First-principles data

1. orthorhombic Cu₈Ge₂Si (Immm): r²SCAN resistivity times mean free path along worst axis 15.6 ×10⁻¹⁶ Ω m²
2. tetragonal CoZn₄ (I4/mmm): r²SCAN resistivity times mean free path along worst axis 25.5 ×10⁻¹⁶ Ω m²
3. orthorhombic AgAu (Pmma): r²SCAN resistivity times mean free path along worst axis 10.6 ×10⁻¹⁶ Ω m²
4. CaAg4Au8 (I4/mmm): r²SCAN resistivity times mean free path along worst axis 16.6 ×10⁻¹⁶ Ω m²
5. La6AuN (R-3): r²SCAN resistivity times mean free path along worst axis 42.6 ×10⁻¹⁶ Ω m², spin polarisation of current 6 %
6. rhombohedral NaCa₃PtO₆ (R3̄c): r²SCAN resistivity times mean free path along worst axis 91.3 ×10⁻¹⁶ Ω m², spin polarisation of current -100 %